Simulation summary

* TlHgRbTe (space group No. 216): r2SCAN+rVV10 electrons per atom (filled shells, Tl 6p) 1.4, electrons per atom (filled shells, Te 5s) 1.8, band centre from the valence band top (filled shells, Te 5s) -9.67 eV, electrons per atom (filled shells, Te 5p) 4.8, band centre from the valence band top (filled shells, Te 5p) -1.04 eV
* NiSr$_2$O$_3$Cl (space group No. 129): r2SCAN+U electrons per atom (filled shells, Ni 3d) 8.1, band centre from the Fermi level (filled shells, Ni 3d) -3.49 eV, electrons per atom (filled shells, O 2p) 5.2, band centre from the Fermi level (filled shells, O 2p) -2.13 eV, electrons per atom (filled shells, Cl 3p) 5.7, band centre from the Fermi level (filled shells, Cl 3p) -3.07 eV
* Sc$_2$SbTe (space group No. 123), (001)-oriented surface, ScTe-terminated, with ScSb beneath and, on the other side, ScSb-terminated, with ScTe beneath: r2SCAN+rVV10 mean surface energy 0.64 J/m², mean tensile surface stress averaged over directions 1.6 N/m
* Ge$_2$VI$_6$ (space group No. 12): r2SCAN+U+rVV10 net magnetic moment 0.33 μB per atom